{"formula": "Re₂Cu₈Al₅", "sg": "P3̄m1, no. 164", "xc": "r2SCAN+rVV10", "unit cell volume (Z = 1) [Å³]": 191.4}
{"formula": "K₂Na₂SeTe", "sg": "P4mm, no. 99", "xc": "LDA", "unit cell volume [Å³]": 176.8, "number of formula units Z": 1}
{"formula": "Y₃TiN₄", "sg": "Pm3̄m, no. 221", "xc": "PBE", "cell volume [Å³]": 107.8, "number of formula units Z": 1}
{"formula": "In2AlAs3", "sg": "I-4m2", "xc": "r²SCAN", "volume of the unit cell (Z = 2) [Å³]": 317.4, "volume per atom [Å³]": 26.45}
{"formula": "TaNb2Mo5", "sg": "I4/mmm", "xc": "HSE06", "cell volume V [Å³]": 259.0, "number of atoms in the cell": 16}
{"formula": "Au₄GaBi", "sg": "C2/m, no. 12", "xc": "r²SCAN", "conventional cell volume (Z = 4) [Å³]": 510.5, "volume per atom [Å³]": 21.27}
{"formula": "Ca₂NdRuO₆", "sg": "Fm3̄m, no. 225", "xc": "PBEsol", "remark": "doubtful", "volume of the conventional unit cell [Å³]": 538.8, "number of atoms in the cell": 40}
{"formula": "Ti₂P", "sg": "P6̄2m, no. 189", "xc": "r²SCAN", "volume of the unit cell (Z = 3) [Å³]": 132.2}
{"formula": "TlMnZrF7", "sg": "Cmcm", "xc": "PBE+U", "cell volume (40 atoms) [Å³]": 634.8}
{"formula": "In₂AgAu₃Sn₃", "sg": "P3m1, no. 156", "xc": "r²SCAN", "volume of the conventional unit cell (Z = 1) [Å³]": 212.4, "volume per atom [Å³]": 23.60}
{"formula": "CdMg₄STe₄", "sg": "Imm2, no. 44", "xc": "PBE", "unit cell volume [Å³]": 644.8, "number of formula units Z": 2}
{"formula": "Na₂ClF", "sg": "P4/mmm, no. 123", "xc": "PET-OMat-S (machine-learned potential)", "volume of the conventional unit cell [Å³]": 75.00, "number of formula units Z": 1}
{"formula": "NaAgO₂", "sg": "P2₁/c, no. 14", "xc": "r²SCAN", "cell volume [Å³]": 103.4, "number of formula units Z": 2, "volume per atom [Å³]": 12.92}
{"formula": "TiNi2Si", "sg": "Fm-3m", "xc": "r²SCAN", "cell volume V (Z = 4) [Å³]": 189.5}
{"formula": "rock-salt CoO", "sg": "Fm-3m", "xc": "r2SCAN+rVV10", "unit cell volume [Å³]": 74.96, "number of formula units Z": 4}
{"formula": "TiGe₂", "sg": "P2₁/m, no. 11", "xc": "SG4", "cell volume V (Z = 2) [Å³]": 93.81}